Simulation summary

## monoclinic V$_2$WO$_8$ (Cm, no. 8)
MACE-MPA-0 (machine-learned potential) results
frequency of the lowest Γ-point optical mode (negative values denote imaginary frequencies): 59.07 cm⁻¹

## Y2MgPt4Zn3 (P-4m2)
DFT (r2SCAN) results
ε$_2$ at 0.5 eV excluding the intraband (Drude) term: 56
ε$_2$ at 0.75 eV excluding the intraband (Drude) term: 55
ε$_2$ at 1 eV excluding the intraband (Drude) term: 28
ε$_2$ at 1.25 eV excluding the intraband (Drude) term: 19
ε$_2$ at 1.5 eV excluding the intraband (Drude) term: 18
ε$_2$ at 2 eV excluding the intraband (Drude) term: 18

## orthorhombic Ca$_2$Au$_3$Al$_5$ (Cmc2$_1$, no. 36)
DFT (r2SCAN) results
Ca 3d PDOS at E$_F$ (states/eV/Ca atom): 0.38
Au 5d PDOS at E$_F$ (states/eV/Au atom): 0.068
Al 3p PDOS at E$_F$ (states/eV/Al atom): 0.36

## tetragonal Hf$_2$Pd$_2$Ni$_2$ZnGa (P$\bar{4}$m2, no. 115), m/n superlattice, m = 1, n = 1
DFT (r2SCAN) results
density of electronic states g(E) within roughly 0.4 eV on either side of the Fermi level: 0.569 states/eV per atom